ordered Mg0.5Zn0.5Se (Pmc2_1), Mg-site vanadium, in the growth that favours it most by r²SCAN+rVV10 with HSE06 band edges → defect formation energy with EF halfway between the VBM and CBM 1.00 eV
SrSnO3 (Imma), F on O's site, site 4e at 0 0.25 0.93, in the growth that favours it most by r²SCAN with HSE06 band edges (remark: further charges may be stable; The perfect crystal gains by a distortion that a defect or a carrier set off in another calculation, so it is probably unstable at 0 K, and these numbers are for the undistorted form) → defect formation energy with EF halfway between the VBM and CBM -0.43 eV